Simulation summary

r2SCAN meta-GGA predicts that tetragonal NiSrC (P42/mmc) (remark: the magnetic order is undecided) has a maximum local magnetic moment of 0.41 μ_B, a magnetic polarization J of 0.00 T, an unsigned degree of spin polarisation at E_F of 0.00 % and an energy of the lowest non-ferromagnetic order relative to the ferromagnetic state of -3 meV per magnetic atom.

r2SCAN meta-GGA predicts that cubic InNi4Sc (F-43m) has a magnetization M of 0.00 μB per atom.

HSE06+SOC predicts that the AlP0.125As0.875/Ga0.3125In0.6875P heterojunction, (001) orientation, at the in-plane lattice constant of AlP0.125As0.875 has a conduction band offset of Ga0.3125In0.6875P with respect to AlP0.125As0.875 of -0.109 eV, a valence band offset of AlP0.125As0.875 with respect to Ga0.3125In0.6875P of -0.207 eV, a calculated band gap of AlP0.125As0.875 of 1.990 eV and a calculated band gap of Ga0.3125In0.6875P of 1.675 eV.

r2SCAN+rVV10 shifted to the HSE06 gap gives KNaSe3 (Cmc21) a calculated absorption onset energy minus bandgap of 0.19 eV, a threshold energy for direct absorption of 10 per micrometer of 1.91 eV, a direct absorption coefficient at 589 nm of 16 per μm and a limiting efficiency of a 0.5-micrometre-thick solar cell based on the direct absorption spectrum of 23.7 %.

r2SCAN meta-GGA predicts that tetragonal ZnCa4Ba (P4/mmm) has a V/N of 39.5 Å3/atom.

HSE06 hybrid DFT gives Si on Ga's site in CdGaSbS (R3m) a (1+/0) charge transition level above the VBM of 0.90 eV and a (1+/0) charge transition level below the CBM of 0.01 eV.

MS2 predicts that hexagonal Sn2Al3PtY3 (P-62m) has a formation energy from the elements of -0.85 eV/atom.

MACE-MPA-0 (machine-learned potential) gives rhombohedral Zn3Mg2O5 (R3m) (remark: without LO-TO splitting) a highest phonon wavenumber at q = 0 (without LO–TO splitting) of 573 cm-1.